DFT results

Q: What does PBEsol give for Cs4SrCaMg2Bi4 (Fmm2)?
A: The unit cell volume is 1990 Å³ and the number of formula units Z is 4.

Task: estimate the rev-vdW-DF2 result for cadmium scandium indium nitride (CdSc2InN) (P4/mmm).
Answer: unit cell volume 90.92 Å³ and number of formula units Z 1

Task: estimate the r2SCAN result for Pa3Pt2CuP3 (P-6m2).
Answer: unit cell volume 167.7 Å³, number of atoms in the cell 9 and volume per atom 18.63 Å³

Task: estimate the PBEsol result for MgCu2GeTe4 (Amm2).
Answer: unit cell volume 449.6 Å³ and number of atoms in the cell 16

Q: What does PBEsol give for vanadium molybdenum nitride (VMoN2) (P-6m2)?
A: The unit cell volume (4 atoms) is 36.57 Å³.

Q: What does HSEsol+SOC give for Zn2Ga2Sn2BiSb5 (C2)?
A: The unit cell volume (24 atoms) is 728.9 Å³ and the volume per atom is 30.37 Å³.

Task: estimate the r2SCAN result for the Nb-Pt-Ga compound Nb2Pt9Ga (P4/mmm).
Answer: unit cell volume 185.6 Å³ and number of atoms in the cell 12

Q: What does rev-vdW-DF2 give for In2Ga2Te5S (Cm)?
A: The unit cell volume is 616.7 Å³ and the number of atoms in the cell is 20.

Q: What does PET-OMat-S (machine-learned potential) give for the Ta-Au compound TaAu3 (P-6m2)?
A: The unit cell volume is 72.31 Å³ and the number of atoms in the cell is 4.

Q: What does r2SCAN give for europium copper phosphide (EuCu6P2) (P4/mmm)?
A: The unit cell volume is 130.2 Å³ and the number of formula units Z is 1.

Q: What does r2SCAN give for the Mg-Pd-Pt compound MgPd7Pt4 (P-1)?
A: The unit cell volume is 180.5 Å³ and the number of atoms in the cell is 12.

Q: What does r2SCAN+rVV10 give for mercury tin chloride (Hg2SnCl6) (C2/m)?
A: The unit cell volume is 524.9 Å³, the number of atoms in the cell is 18 and the volume per atom is 29.16 Å³.